Calculated properties

Compound, Symmetry, Case, Functional, γ_el [mJ/(mol K²)]
Sc4PdPtAl2, Pmm2, -, PBEsol+DMFT, 15.664
Y2Mo2O7, Fd-3m, -, PBEsol+DMFT, 126.6
CoNi4Cu5, "C2/m, No. 12", -, PBEsol+DMFT, 112.2
IrRh2, "Immm, No. 71", -, PBEsol+DMFT, 8.691
CoIr3, Pm-3m, -, PBEsol+DMFT, 18.232
Sc3RhGaAl2Ge2, Amm2, -, PBEsol+DMFT, 7.173
HoCoC, P42/mmc, at 5 GPa, PBEsol+DMFT, 14.247
HfRhIrSn, "F-43m, No. 216", -, PBEsol+DMFT, 7.540
Zr2Ni2Sb, -, "film, in (100) orientation,, thickness ≈ 10 Å, indices referred to the ordered cell, Cu substituted for the outermost Ni", PBEsol+DMFT, 7.345
Co2Cu, "I4/mmm, No. 139", -, PBEsol+DMFT, 48.75
Ta3Ni4, "I4/mmm, No. 139", -, PBEsol+DMFT, 9.464
Mg2NiN2, "C2/m, No. 12", (001) plane strained biaxially by +1.5%, PBEsol+DMFT, 0.430
Rh2CoNiAl4, "P4mm, No. 99", -, PBEsol+DMFT, 15.368
TiPt2Al, "P4/mmm, No. 123", -, PBEsol+DMFT, 8.084
Ti3Fe, "Immm, No. 71", -, PBEsol+DMFT, 14.196
ordered Hf0.25Zr0.75VSn, "Amm2, No. 38", -, PBEsol+DMFT, 6.621